monoclinic IrLi₅O₄ (C2/m, No. 12) | MACE-MPA-0 (machine-learned potential) | conventional cell volume: 211.0 Å³ | number of formula units Z: 2
triclinic CuPb₁₁Cs₁₂Br₂₄Cl₁₂ (P1̄, No. 2) | HSEsol | cell volume: 2145 Å³ | number of atoms in the cell: 60
trigonal Al₃B₅N₈ (P3m1, No. 156) | PBE+D3(BJ) | unit cell volume (16 atoms): 155.7 Å³
CsHf12Ge12Sb8Te4 (Fmmm) | r2SCAN+rVV10 | unit-cell volume: 3605 Å³ | number of formula units Z: 4
trigonal AlLiRb₂F₆ (P3̄m1, No. 164) | HSE06 | conventional cell volume: 152.1 Å³ | number of formula units Z: 1
rock-salt ThC (Fm-3m) | PBEsol | volume of the unit cell (Z = 4): 148.4 Å³
monoclinic SnPbSeTe (P2₁/m, No. 11) | PBEsol | unit cell volume: 237.4 Å³ | number of atoms in the cell: 8
orthorhombic TiSCl (Pmmn, No. 59) | r2SCAN+rVV10 | unit cell volume: 120.9 Å³ | number of formula units Z: 2 | volume per atom: 20.15 Å³
tetragonal ordered Mg₀.₅Zn₀.₅Se (P4̄m2, No. 115) | PET-OMat-S (machine-learned potential) | unit cell volume (4 atoms): 101.1 Å³ | volume per atom: 25.28 Å³
rhombohedral Hf₃Y₅N₈ (R3̄m, No. 166) | r2SCAN | cell volume V (hexagonal axes): 637.0 Å³ | number of formula units Z: 3
tetragonal Al₂Cu₄Y (I4/mmm, No. 139) | r2SCAN | cell volume V: 206.2 Å³ | number of formula units Z: 2
trigonal Hg₄Pb₄S₇Se (P3m1, No. 156) | PBEsol | volume of the conventional unit cell: 480.0 Å³ | number of atoms in the cell: 16
tetragonal B₂SbN (P4̄m2, No. 115) | PBE | volume of the unit cell (Z = 1): 48.34 Å³
rhombohedral C₄Cl₃CoO₄Pb (R3, No. 146) | r2SCAN+D3(BJ) | conventional cell volume (hexagonal axes, 39 atoms): 785.2 Å³
orthorhombic ZnNiLu₂ (Amm2, No. 38) | PBEsol | volume of the unit cell: 154.5 Å³ | number of formula units Z: 2
orthorhombic Ag₂Hf₃Mg₂ (Cmmm, No. 65) | r2SCAN | unit-cell volume: 291.9 Å³ | number of formula units Z: 2
triclinic NbTiSbO₆ (P1̄, No. 2) | r2SCAN | volume of the unit cell (Z = 2): 221.9 Å³
orthorhombic Al₂La₂ZnMg (Immm, No. 71) | PBEsol | unit cell volume: 288.4 Å³ | number of atoms in the cell: 12
orthorhombic Co₃MnLa₂Si₄ (C222, No. 21) | r2SCAN | conventional cell volume (20 atoms): 332.0 Å³
trigonal HfTa₂Si₂C₅ (P3m1, No. 156) | r2SCAN | unit-cell volume: 129.4 Å³ | number of atoms in the cell: 10 | volume per atom: 12.94 Å³
tetragonal Al₂PAs (P4̄m2, No. 115) | GFN1-xTB (tight binding) | unit cell volume: 85.79 Å³ | number of formula units Z: 1
orthorhombic Pb₂SiO₄ (Imm2, No. 44) | r2SCAN | unit cell volume: 281.5 Å³ | number of atoms in the cell: 14 | volume per atom: 20.11 Å³
orthorhombic CdCa₂Sb (Amm2, No. 38) | PET-OMAD-S (machine-learned potential) | unit-cell volume (Z = 2): 230.4 Å³
cubic Ru₃Ir (Pm3̄m, No. 221) | r2SCAN+rVV10 | cell volume V (4 atoms): 54.35 Å³
trigonal GaCo₂Ge₂ (P3̄m1, No. 164) | MACE-MPA-0 (machine-learned potential) | cell volume (5 atoms): 68.44 Å³ | volume per atom: 13.69 Å³
monoclinic MoNbS₃ (P2₁/m, No. 11) | PBE | unit cell volume: 173.3 Å³ | number of formula units Z: 2 | volume per atom: 17.33 Å³
GaAlN2 (P4/mmm) | PET-OMat-S (machine-learned potential) | unit cell volume (4 atoms): 36.38 Å³
hexagonal Co₃Ca₂O₈ (P6₃mc, No. 186) | r2SCAN+U | conventional cell volume: 300.6 Å³ | number of formula units Z: 2
HfNbMo2C4 (Pmm2) | HSE06 | cell volume (Z = 1): 86.79 Å³
zinc-blende ZnS (F-43m) | PBE | cell volume: 161.8 Å³ | number of atoms in the cell: 8
hexagonal Pd₂Ge | r2SCAN | volume of the unit cell: 135.6 Å³ | number of atoms in the cell: 9 | volume per atom: 15.07 Å³
AuAgCu2 (P4/mmm) | PET-OMAD-S (machine-learned potential) | unit cell volume: 56.33 Å³ | number of formula units Z: 1